Calculated properties

r2SCAN+rVV10 predicts that amorphous Ta59Lu22Si19 oxide (remark: a learned potential made the glass; this method failed its lab check; its conductivities tend to be low) has a κAF(300 K) of 0.615 W/m·K and a thermal diffusivity D at T = 300 K of 0.284 mm²/s.
r2SCAN+rVV10 predicts that amorphous hafnium zirconium aluminum oxide (Zr/(Hf+Zr+Al) = 0.23, Al/(Hf+Zr+Al) = 0.09) (remark: a learned potential made the glass; this method failed its lab check; its conductivities tend to be low) has a κAF(300 K) of 0.856 W/m·K and a thermal diffusivity D at T = 300 K of 0.340 mm²/s.
r2SCAN+rVV10 gives amorphous Ge-Te-Sb-Sn (30 at.% Te, 15 at.% Sb and 5 at.% Sn, balance Ge) (remark: a learned potential made the glass; this method failed its lab check; its conductivities tend to be low) a κAF(300 K) of 0.183 W/m·K and a thermal diffusivity D at T = 300 K of 0.134 mm²/s.
r2SCAN+rVV10 predicts that amorphous Ge30Te36Se34 (remark: a learned potential made the glass; this method failed its lab check; its conductivities tend to be low) has a κAF(300 K) of 0.131 W/m·K and a thermal diffusivity D at T = 300 K of 0.107 mm²/s.
r2SCAN+rVV10 predicts that amorphous Te-Ge-Si-Se (29 at.% Ge, 21 at.% Si and 8 at.% Se, balance Te) (remark: a learned potential made the glass; this method failed its lab check; its conductivities tend to be low) has a κAF(300 K) of 0.141 W/m·K and a thermal diffusivity D at T = 300 K of 0.113 mm²/s.
r2SCAN+rVV10 gives amorphous zinc germanium indium aluminum oxide (Ge/(Zn+Ge+In+Al) = 0.25, In/(Zn+Ge+In+Al) = 0.17, Al/(Zn+Ge+In+Al) = 0.16) (remark: a learned potential made the glass; this method failed its lab check; its conductivities tend to be low) a κAF(300 K) of 0.725 W/m·K and a thermal diffusivity D at T = 300 K of 0.290 mm²/s.
r2SCAN+rVV10 gives amorphous Te-S-As (27 at.% S and 20 at.% As, balance Te) (remark: a learned potential made the glass; this method failed its lab check; its conductivities tend to be low) a κAF(300 K) of 0.139 W/m·K and a thermal diffusivity D at T = 300 K of 0.111 mm²/s.
r2SCAN+rVV10 gives amorphous Ti67Si21Hf12 oxide (remark: a learned potential made the glass; this method failed its lab check; its conductivities tend to be low) a κAF(300 K) of 0.971 W/m·K and a thermal diffusivity D at T = 300 K of 0.404 mm²/s.
r2SCAN+rVV10 predicts that amorphous tantalum lead oxide (Pb/(Ta+Pb) = 0.42) (remark: a learned potential made the glass; this method failed its lab check; its conductivities tend to be low) has a κAF(300 K) of 0.491 W/m·K and a thermal diffusivity D at T = 300 K of 0.239 mm²/s.
r2SCAN+rVV10 predicts that amorphous lanthanum aluminum zirconium hafnium oxide (Al/(La+Al+Zr+Hf) = 0.15, Zr/(La+Al+Zr+Hf) = 0.06, Hf/(La+Al+Zr+Hf) = 0.05) (remark: a learned potential made the glass; this method failed its lab check; its conductivities tend to be low) has a κAF(300 K) of 0.743 W/m·K and a thermal diffusivity D at T = 300 K of 0.345 mm²/s.
r2SCAN+rVV10 predicts that amorphous HfAlSrON (22.2 at.% Hf, 14.3 at.% Al, 5.5 at.% Sr, 31.3 at.% O and 26.7 at.% N) (remark: a learned potential made the glass; this method failed its lab check; its conductivities tend to be low) has a κAF(300 K) of 0.687 W/m·K and a thermal diffusivity D at T = 300 K of 0.304 mm²/s.
r2SCAN+rVV10 predicts that amorphous Si70Al30 oxynitride with 26% N (remark: a learned potential made the glass; this method failed its lab check; its conductivities tend to be low) has a κAF(300 K) of 1.09 W/m·K and a thermal diffusivity D at T = 300 K of 0.541 mm²/s.
r2SCAN+rVV10 predicts that amorphous Ge-Te-Ga (32 at.% Te and 30 at.% Ga, balance Ge) (remark: a learned potential made the glass; this method failed its lab check; its conductivities tend to be low) has a κAF(300 K) of 0.225 W/m·K and a thermal diffusivity D at T = 300 K of 0.156 mm²/s.
r2SCAN+rVV10 gives amorphous zinc aluminum tungsten magnesium oxide (Al/(Zn+Al+W+Mg) = 0.22, W/(Zn+Al+W+Mg) = 0.1, Mg/(Zn+Al+W+Mg) = 0.05) (remark: a learned potential made the glass; this method failed its lab check; its conductivities tend to be low) a κAF(300 K) of 0.734 W/m·K and a thermal diffusivity D at T = 300 K of 0.284 mm²/s.
r2SCAN+rVV10 gives amorphous S-Sb-Se-Ge (22 at.% Sb, 13 at.% Se and 12 at.% Ge, balance S) (remark: a learned potential made the glass; this method failed its lab check; its conductivities tend to be low) a κAF(300 K) of 0.162 W/m·K and a thermal diffusivity D at T = 300 K of 0.121 mm²/s.
r2SCAN+rVV10 gives amorphous SbSe₄ (remark: this method failed its lab check; its conductivities tend to be low) a κAF(300 K) of 0.142 W/m·K and a thermal diffusivity D at T = 300 K of 0.108 mm²/s.
r2SCAN+rVV10 gives amorphous Se-Ge-Ga (25 at.% Ge and 15 at.% Ga, balance Se) (remark: a learned potential made the glass; this method failed its lab check; its conductivities tend to be low) a κAF(300 K) of 0.191 W/m·K and a thermal diffusivity D at T = 300 K of 0.134 mm²/s.
r2SCAN+rVV10 predicts that amorphous Se-Ga-Sb (24 at.% Ga and 9 at.% Sb, balance Se) (remark: a learned potential made the glass; this method failed its lab check; its conductivities tend to be low) has a κAF(300 K) of 0.169 W/m·K and a thermal diffusivity D at T = 300 K of 0.120 mm²/s.
r2SCAN+rVV10 gives amorphous SbTeSe₃ (remark: a learned potential made the glass; this method failed its lab check; its conductivities tend to be low) a κAF(300 K) of 0.159 W/m·K and a thermal diffusivity D at T = 300 K of 0.122 mm²/s.
r2SCAN+rVV10 predicts that amorphous ZTO (Sn:Zn = 62:38) (remark: a learned potential made the glass; this method failed its lab check; its conductivities tend to be low) has a κAF(300 K) of 0.797 W/m·K and a thermal diffusivity D at T = 300 K of 0.313 mm²/s.
r2SCAN+rVV10 gives amorphous La-Y-Al-O (cation ratio La:Y:Al = 54:24:22) (remark: a learned potential made the glass; this method failed its lab check; its conductivities tend to be low) a κAF(300 K) of 0.751 W/m·K and a thermal diffusivity D at T = 300 K of 0.348 mm²/s.
r2SCAN+rVV10 predicts that amorphous Si₀.₅₆₂N₀.₄₃₈:H (11 at.% H, mass density 2.552 g cm⁻³) (remark: a learned potential made the glass; this method failed its lab check; its conductivities tend to be low) has a κAF(300 K) of 0.953 W/m·K and a thermal diffusivity D at T = 300 K of 0.505 mm²/s.
r2SCAN+rVV10 predicts that amorphous Si40Se52Te8 (remark: a learned potential made the glass; this method failed its lab check; its conductivities tend to be low) has a κAF(300 K) of 0.167 W/m·K and a thermal diffusivity D at T = 300 K of 0.142 mm²/s.
r2SCAN+rVV10 gives amorphous silicon strontium aluminum oxide (Sr/(Si+Sr+Al) = 0.37, Al/(Si+Sr+Al) = 0.26) (remark: a learned potential made the glass; this method failed its lab check; its conductivities tend to be low) a κAF(300 K) of 0.658 W/m·K and a thermal diffusivity D at T = 300 K of 0.336 mm²/s.
r2SCAN+rVV10 gives amorphous tantalum germanium zinc aluminum oxide (Ge/(Ta+Ge+Zn+Al) = 0.25, Zn/(Ta+Ge+Zn+Al) = 0.09, Al/(Ta+Ge+Zn+Al) = 0.08) (remark: a learned potential made the glass; this method failed its lab check; its conductivities tend to be low) a κAF(300 K) of 0.652 W/m·K and a thermal diffusivity D at T = 300 K of 0.295 mm²/s.
r2SCAN+rVV10 predicts that amorphous lanthanum germanium tellurium oxide (La/(La+Ge+Te) = 0.36, Ge/(La+Ge+Te) = 0.09) (remark: a learned potential made the glass; this method failed its lab check; its conductivities tend to be low) has a κAF(300 K) of 0.482 W/m·K and a thermal diffusivity D at T = 300 K of 0.243 mm²/s.
r2SCAN+rVV10 gives amorphous In92Zn8 oxide (remark: a learned potential made the glass; this method failed its lab check; its conductivities tend to be low) a κAF(300 K) of 0.789 W/m·K and a thermal diffusivity D at T = 300 K of 0.318 mm²/s.
r2SCAN+rVV10 predicts that amorphous B₀.₇N₀.₃:H (30 at.% H, mass density 2.272 g cm⁻³) (remark: a learned potential made the glass; this method failed its lab check; its conductivities tend to be low) has a κAF(300 K) of 1.36 W/m·K and a thermal diffusivity D at T = 300 K of 0.573 mm²/s.
r2SCAN+rVV10 predicts that amorphous Sn₃₁.₈O₆₆.₉Sb₁.₃ (remark: a learned potential made the glass; this method failed its lab check; its conductivities tend to be low) has a κAF(300 K) of 0.824 W/m·K and a thermal diffusivity D at T = 300 K of 0.334 mm²/s.
r2SCAN+rVV10 gives amorphous niobium tantalum titanium oxide (Nb₀.₇₈Ta₀.₁₅Ti₀.₀₇O₂.₄₆₅) (remark: a learned potential made the glass; this method failed its lab check; its conductivities tend to be low) a κAF(300 K) of 0.743 W/m·K and a thermal diffusivity D at T = 300 K of 0.351 mm²/s.
r2SCAN+rVV10 gives amorphous Te-Ge-As-Se (31 at.% Ge, 12 at.% As and 10 at.% Se, balance Te) (remark: a learned potential made the glass; this method failed its lab check; its conductivities tend to be low) a κAF(300 K) of 0.138 W/m·K and a thermal diffusivity D at T = 300 K of 0.111 mm²/s.
r2SCAN+rVV10 gives amorphous hafnium titanium tantalum oxide (Ti/(Hf+Ti+Ta) = 0.31, Ta/(Hf+Ti+Ta) = 0.27) (remark: a learned potential made the glass; this method failed its lab check; its conductivities tend to be low) a κAF(300 K) of 0.830 W/m·K and a thermal diffusivity D at T = 300 K of 0.331 mm²/s.